Computed values

rhombohedral NiS6Ti3 (space group R-3) | r²SCAN + spin-orbit coupling | mL(Ni) with spins along the c direction: 0.062 μ_B | orbital moment of Ni for a-axis magnetisation: 0.057 μ_B
V6SnGe (space group Pm-3) | r²SCAN + spin-orbit coupling | V orbital moment for magnetization along the b axis: -0.006 μ_B | mL(V) with spins along the c direction: -0.005 μ_B